Computed values

compound & symmetry & functional & result \\
\hline
Bi2RuSc8 & Immm & DFT (r2SCAN) & average Bader charge of Sc 1.04 e; average Bader charge of Ru -3.87 e; average Bader charge of Bi -2.24 e \\
Ag6ClF7 & R3 & DFT (r2SCAN) & average Bader charge of Ag 0.90 e; average Bader charge of Cl -0.42 e; average Bader charge of F -0.71 e \\
GaSc6Sn2 & P-62m & DFT (r2SCAN) & average Bader charge of Sc 1.30 e; average Bader charge of Ga -2.88 e; average Bader charge of Sn -2.44 e \\
Rh5V4 & I4/mmm & DFT (r2SCAN) & average Bader charge of V 0.90 e; average Bader charge of Rh -0.72 e \\
Np3Si2 & P4/mbm & DFT (r2SCAN) & average Bader charge of Np 0.89 e; average Bader charge of Si -1.33 e \\
Ni3Sc8 & C2/m & DFT (r2SCAN) & average Bader charge of Sc 1.19 e; average Bader charge of Ni -3.18 e \\
MoNiZr2 & P4/mmm & DFT (r2SCAN) & average Bader charge of Zr 1.21 e; average Bader charge of Mo -1.15 e; average Bader charge of Ni -1.26 e \\
Fe2NiPd & I4/mmm & DFT (r2SCAN) & average Bader charge of Fe 0.44 e; average Bader charge of Ni -0.16 e; average Bader charge of Pd -0.73 e \\
LiBa5GaN3F5 & Pnma & DFT (r2SCAN) & average Bader charge of Li 0.91 e; average Bader charge of Ba 1.51 e; average Bader charge of Ga 1.15 e; average Bader charge of N -1.74 e; average Bader charge of F -0.88 e \\
Pd8ZnAs2 & Cm & DFT (r2SCAN) & average Bader charge of Pd -0.12 e; average Bader charge of Zn 0.54 e; average Bader charge of As 0.21 e \\
C20H30MnN16O4S2 & P-1 & r²SCAN+rVV10 & average Bader charge of Mn 1.56 e; average Bader charge of C 0.57 e; average Bader charge of O -0.50 e; average Bader charge of N -0.87 e; average Bader charge of H 0.09 e; average Bader charge of S 0.17 e \\
AlGaLaY & Amm2 & DFT (r2SCAN) & average Bader charge of La 1.26 e; average Bader charge of Y 1.50 e; average Bader charge of Ga -1.98 e; average Bader charge of Al -0.78 e \\
InPd9Zr2 & I4mm & DFT (r2SCAN) & average Bader charge of Zr 1.81 e; average Bader charge of Pd -0.49 e; average Bader charge of In 0.78 e \\
N3RaRe & C2/c & DFT (r2SCAN) & average Bader charge of Ra 1.62 e; average Bader charge of Re 2.27 e; average Bader charge of N -1.30 e \\
GaNi3Sc4 & R-3m & DFT (r2SCAN) & average Bader charge of Sc 1.48 e; average Bader charge of Ni -1.52 e; average Bader charge of Ga -1.37 e \\
SrNiRhCu & R3m & DFT (r2SCAN) & average Bader charge of Sr 1.37 e; average Bader charge of Ni -0.27 e; average Bader charge of Rh -0.84 e; average Bader charge of Cu -0.26 e \\